With r2SCAN+rVV10, we obtain for Au (001) in contact with MnP-structured PtSi (111) a work of separation of 2.33 J/m^2, a work of adhesion (lesser of the work of separation and twice the metal surface energy) of 2.33 J/m^2, a wetting angle of 48 degrees and an interlayer distance at the interface of 1.80 angstrom.